Computed values

With HSE06+D3, we obtain for CrCl$_2$ (chromium(II) chloride) (C2/m) a cell volume V (Z = 2) of 131.1 Å³ and a volume per atom of 21.85 Å³.
Calculations on Sr$_2$GeO$_4$ (strontium orthogermanate) (Fddd) with r²SCAN yield a unit-cell volume (Z = 8) of 897.8 Å³.
Calculations on CaLaAlHfO$_6$ (Pc) with r²SCAN yield a cell volume V (Z = 2) of 237.8 Å³.
With SevenNet-l3i5 (machine-learned potential), we obtain for CoZn3 (P42/mnm) a cell volume of 248.7 Å³, a number of atoms in the cell of 16 and a volume per atom of 15.54 Å³.
With r²SCAN, we obtain for AlS (aluminum monosulfide) (P2/m) a conventional cell volume of 567.6 Å³ and a number of formula units Z of 12.
Calculations on magnesium tin oxide (MgSnO$_2$) (P2$_1$/m) with LAK yield a unit cell volume of 134.7 Å³ and a number of formula units Z of 2.
With SevenNet-l3i5 (machine-learned potential), we obtain for barium niobium tin oxide (Ba$_2$NbSnO$_6$) (P4/mmm) a volume of the unit cell (10 atoms) of 147.8 Å³.
With GGA-PBE, we obtain for YPtAs (P63/mmc) a unit cell volume (Z = 4) of 245.4 Å³.